Computed values

Compound	Symmetry	Case	Functional	Remark	Formation energy (charge +1, Fermi level at VBM) [eV]	Formation energy (charge -1, Fermi level at VBM) [eV]
CdGaSbS	R3m	Ga on Cd's site, in the growth that favours it most	r²SCAN+rVV10 with HSE06 band edges	further charges may be stable	0.30	2.04